With PET-OMAD-S (machine-learned potential), we obtain for orthorhombic silicon(IV) oxide (Pna2_1) a unit cell volume (Z = 4) of 181.9 Å³ and a volume per atom of 15.16 Å³. With r2SCAN+U, we obtain for trigonal CsCdUBr6 (P312) a unit cell volume (Z = 1) of 384.9 Å³. With r2SCAN meta-GGA, we obtain for tetragonal YFeNiSi2 (I-4m2) a unit cell volume (10 atoms) of 150.8 Å³. With r2SCAN+rVV10, we obtain for orthorhombic Ag2BaSnTe4 (I222) a unit cell volume (Z = 2) of 536.2 Å³ and a volume per atom of 33.51 Å³.